Simulation summary

compound  symmetry  theory  result
Pd3Pt2Au  No. 123  r²SCAN  energy above hull 18 meV/atom; cohesive energy 4.56 eV/atom; states at Fermi level 1.29 per eV per atom; unenhanced Sommerfeld coefficient 18.24 mJ/(mol K²); density 16.25 g/cm³; formation energy with spin-orbit coupling -0.056 eV/atom
NpSiH  No. 63  r²SCAN  energy above hull 0.0 meV/atom; cohesive energy 4.46 eV/atom; states at Fermi level 0.22 per eV per atom; unenhanced Sommerfeld coefficient 1.56 mJ/(mol K²); density 9.54 g/cm³; formation energy with spin-orbit coupling -0.638 eV/atom
Sc6RuPt5  No. 65  r²SCAN  energy above hull 20 meV/atom; cohesive energy 6.11 eV/atom; states at Fermi level 0.54 per eV per atom; unenhanced Sommerfeld coefficient 15.1 mJ/(mol K²); density 10.69 g/cm³; formation energy with spin-orbit coupling -1.186 eV/atom
HfZrGe  No. 139  r²SCAN  energy above hull 84 meV/atom; cohesive energy 5.99 eV/atom; states at Fermi level 0.61 per eV per atom; unenhanced Sommerfeld coefficient 4.32 mJ/(mol K²); density 9.61 g/cm³; formation energy with spin-orbit coupling -0.680 eV/atom
YScNi10  No. 47  r²SCAN  energy above hull 8 meV/atom; cohesive energy 4.83 eV/atom; states at Fermi level 0.72 per eV per atom; unenhanced Sommerfeld coefficient 20.3 mJ/(mol K²); density 7.75 g/cm³
La6In5Ge  No. 65  r²SCAN  energy above hull 71 meV/atom; cohesive energy 3.94 eV/atom; states at Fermi level 0.72 per eV per atom; unenhanced Sommerfeld coefficient 20.4 mJ/(mol K²); density 6.85 g/cm³
La2MgSn8  P4/mmm  r²SCAN  energy above hull 69 meV/atom; cohesive energy 3.62 eV/atom; states at Fermi level 0.50 per eV per atom; unenhanced Sommerfeld coefficient 12.9 mJ/(mol K²); density 6.81 g/cm³; formation energy with spin-orbit coupling -0.375 eV/atom
La2CoN2  No. 139  r²SCAN  energy above hull 57 meV/atom; cohesive energy 5.60 eV/atom; states at Fermi level 0.34 per eV per atom; unenhanced Sommerfeld coefficient 3.95 mJ/(mol K²); density 7.03 g/cm³
LaIn4  Imma  r²SCAN  energy above hull 6 meV/atom; cohesive energy 3.18 eV/atom; states at Fermi level 0.43 per eV per atom; unenhanced Sommerfeld coefficient 5.10 mJ/(mol K²); density 7.43 g/cm³
TbFe2Zn20  Fd-3m  r²SCAN  energy above hull 23 meV/atom; states at Fermi level 0.27 per eV per atom; unenhanced Sommerfeld coefficient 15.0 mJ/(mol K²); density 7.79 g/cm³; net moment without 4f moments 2.35 μB per formula unit
ScCo3Si2  C2/m  r²SCAN  energy above hull 52 meV/atom; cohesive energy 5.14 eV/atom; states at Fermi level 0.42 per eV per atom; unenhanced Sommerfeld coefficient 6.00 mJ/(mol K²); density 6.00 g/cm³
CuAg5Zn2  Amm2  r²SCAN  energy above hull 65 meV/atom; cohesive energy 2.63 eV/atom; states at Fermi level 0.24 per eV per atom; unenhanced Sommerfeld coefficient 4.48 mJ/(mol K²); density 9.69 g/cm³
CrRuO4  I41md  r²SCAN+U  energy above hull 0.0 meV/atom; states at Fermi level 0.07 per eV per atom; unenhanced Sommerfeld coefficient 0.90 mJ/(mol K²); density 5.86 g/cm³
Zn4Al5  No. 139  r²SCAN  energy above hull 39 meV/atom; cohesive energy 2.61 eV/atom; states at Fermi level 0.35 per eV per atom; unenhanced Sommerfeld coefficient 7.38 mJ/(mol K²); density 4.75 g/cm³
MgZrMn2Ge2  No. 99  r²SCAN  energy above hull 70 meV/atom; cohesive energy 4.04 eV/atom; states at Fermi level 0.26 per eV per atom; unenhanced Sommerfeld coefficient 3.66 mJ/(mol K²); density 5.93 g/cm³
RbPaS2  No. 166  r²SCAN+rVV10  energy above hull 55 meV/atom; cohesive energy 5.17 eV/atom; states at Fermi level 0.53 per eV per atom; unenhanced Sommerfeld coefficient 4.96 mJ/(mol K²); density 5.82 g/cm³; formation energy with spin-orbit coupling -1.705 eV/atom